r²SCAN predicts that the (10-10) surface plane of BaZn2F6 (P-31m, trigonal) (top layer half a plane of BaF2, then Zn) has a F surface-atom displacement along the outward normal, referenced to the slab center of -0.05 Å and a Ba surface-atom displacement along the outward normal, referenced to the slab center of -0.60 Å.

r²SCAN gives the (10-1) surface of Au2InGa (P21/m) (ending in half a plane of Ga over Au) a Ga surface-atom displacement along the outward normal, referenced to the slab center of -0.13 Å.

r2SCAN+rVV10 predicts that the (100) surface plane of zinc indium telluride (ZnIn2Te4) (I-4, tetragonal) (top layer Te, then Te and ZnIn2) has a Te surface-atom displacement along the outward normal, referenced to the slab center of 0.10 Å.

r²SCAN predicts that the (110) surface plane of ZrTa2C (Cmmm, orthorhombic) (top layer half a plane of Zr, then Ta) has a Zr surface-atom displacement along the outward normal, referenced to the slab center of -0.24 Å.

r²SCAN predicts that the (10-10) surface of Al5O8 (P63mc) (ending in half a plane of O over O) has an O surface-atom displacement along the outward normal, referenced to the slab center of 0.22 Å.

r²SCAN gives the (010) surface of Y2ScIrGa3Ge2 (Amm2) (ending in Y over Ge) an Y surface-atom displacement along the outward normal, referenced to the slab center of -0.10 Å.

r²SCAN gives the (131) surface plane of CuMg5O6 (C2/m, monoclinic) (top layer CuMg5O6, then CuMg5O6) a Mg surface-atom displacement along the outward normal, referenced to the slab center of -0.01 Å, an O surface-atom displacement along the outward normal, referenced to the slab center of 0.05 Å and a Cu surface-atom displacement along the outward normal, referenced to the slab center of 0.11 Å.

r²SCAN gives the (010) surface plane of topaz-type Al2GeO4F2 (top layer F, then AlO) a F surface-atom displacement along the outward normal, referenced to the slab center of 0.87 Å.

r2SCAN+U+rVV10 gives the (001) surface plane of C4H8K2N4NiO10 (P2_1/c, monoclinic) (top layer H (out of H2ON), then HO, half a plane of O, half a plane of O, N, K, HON (out of H2ON) and C) a H surface-atom displacement along the outward normal, referenced to the slab center of -0.51 Å.

r²SCAN gives the (010) surface plane of InAlN2 (Pna2_1, orthorhombic) (top layer N, then InAl) a N surface-atom displacement along the outward normal, referenced to the slab center of -0.01 Å.

r²SCAN predicts that the (110) surface plane of wurtzstannite CZTS (top layer S, then Zn) has a S surface-atom displacement along the outward normal, referenced to the slab center of 0.07 Å.

r²SCAN gives the (011) surface plane of GeB3 (Imma, orthorhombic) (top layer 2 B, then GeB3) a B surface-atom displacement along the outward normal, referenced to the slab center of -0.07 Å.

r²SCAN gives the (100) surface plane of Sc4SeS5 (C2/m, monoclinic) (top layer Sc, then 2 S) a Sc surface-atom displacement along the outward normal, referenced to the slab center of -0.27 Å.

r2SCAN+rVV10 gives the (10-10) surface of SrAgBi (P63/mmc) (ending in half a plane of Sr over AgBi) a Sr surface-atom displacement along the outward normal, referenced to the slab center of -0.35 Å.

r²SCAN predicts that the (10-10) surface plane of europium perchlorate (Eu(ClO4)3) (P6_3/m, hexagonal) (top layer half a plane of O, then half a plane of O and Cl) has an O surface-atom displacement along the outward normal, referenced to the slab center of 0.06 Å.

r²SCAN gives the (100) surface plane of YIrSi3 (I4mm, tetragonal) (top layer YIrSi3, then YIrSi3) an Y surface-atom displacement along the outward normal, referenced to the slab center of -0.26 Å, a Si surface-atom displacement along the outward normal, referenced to the slab center of 0.08 Å and an Ir surface-atom displacement along the outward normal, referenced to the slab center of -0.07 Å.

r2SCAN+rVV10 gives the (100) surface plane of NaCl-type barium selenide (top layer BaSe, then BaSe) a Ba surface-atom displacement along the outward normal, referenced to the slab center of -0.06 Å and a Se surface-atom displacement along the outward normal, referenced to the slab center of -0.03 Å.

r²SCAN predicts that the (100) surface plane of SrCdGe (Pnma, orthorhombic) (top layer Sr, then Cd) has a Sr surface-atom displacement along the outward normal, referenced to the slab center of -0.17 Å.

r2SCAN+rVV10 predicts that the (010) surface plane of zirconium triselenide (ZrSe3) (Cmcm, orthorhombic) (top layer 2 Se, then Zr) has a Se surface-atom displacement along the outward normal, referenced to the slab center of 0.01 Å.

r²SCAN gives the (201) surface plane of CaGe2O5 (Pbam, orthorhombic) (top layer O, then O and CaGe2O2) an O surface-atom displacement along the outward normal, referenced to the slab center of 0.00 Å.

r2SCAN+U gives the (10-1) surface of Ca2MnHfO6 (P21/c) (ending in O over O and O) an O surface-atom displacement along the outward normal, referenced to the slab center of -0.25 Å.

r²SCAN gives the (01-12) surface plane of chromium carbodiimide (Cr2(CN2)3) (R-3c, rhombohedral) (top layer N, then C) a N surface-atom displacement along the outward normal, referenced to the slab center of -0.15 Å.

r²SCAN predicts that the (11-20) surface plane of Tb3WO6(BO3) (P6_3, hexagonal) (top layer Tb, then TbO2) has a Tb surface-atom displacement along the outward normal, referenced to the slab center of -0.39 Å.

r²SCAN predicts that the (010) surface plane of Sc7Pd2Se2 (Imm2, orthorhombic) (top layer half a plane of ScSe2, then Sc) has a Sc surface-atom displacement along the outward normal, referenced to the slab center of -0.29 Å.

r2SCAN+U predicts that the (01-12) surface plane of CuNiF6 (R-3, rhombohedral) (top layer half a plane of F, then 2 F and CuNi) has a F surface-atom displacement along the outward normal, referenced to the slab center of -0.01 Å.

r2SCAN+rVV10 predicts that the (10-1) surface plane of BaSnSiSe4 (P2_1/m, monoclinic) (top layer Sn, then Se) has a Sn surface-atom displacement along the outward normal, referenced to the slab center of -0.09 Å.

r²SCAN predicts that the (110) surface of TiFe (Pm-3m) (ending in TiFe over TiFe) has a Ti surface-atom displacement along the outward normal, referenced to the slab center of 0.03 Å and a Fe surface-atom displacement along the outward normal, referenced to the slab center of -0.19 Å.

r²SCAN gives the (010) surface plane of Ti3GeN (Cmcm, orthorhombic) (top layer Ge, then 2 Ti) a Ge surface-atom displacement along the outward normal, referenced to the slab center of -0.07 Å.

r²SCAN gives the (010) surface plane of Cs2Li2GeO4 (P-1, triclinic) (top layer CsO, then Li) a Cs surface-atom displacement along the outward normal, referenced to the slab center of -0.41 Å and an O surface-atom displacement along the outward normal, referenced to the slab center of -0.07 Å.

r2SCAN+rVV10 predicts that the (110) surface plane of alpha-selenium dioxide (top layer half a plane of O, then half a plane of Se, half a plane of O, half a plane of Se, 2 O, half a plane of O and Se) has an O surface-atom displacement along the outward normal, referenced to the slab center of 0.10 Å.

r2SCAN+rVV10 predicts that the (110) surface plane of CsCeSiS4 (Pnma, orthorhombic) (top layer S (out of 3 S), then Cs, 2 S (out of 3 S), Si, CeS, CeS, Si and 3 S) has a S surface-atom displacement along the outward normal, referenced to the slab center of -0.25 Å.

r²SCAN predicts that the (011) surface plane of CuSnSbS4 (Imma, orthorhombic) (top layer half a plane of Sn, then Cu) has a Sn surface-atom displacement along the outward normal, referenced to the slab center of -0.03 Å.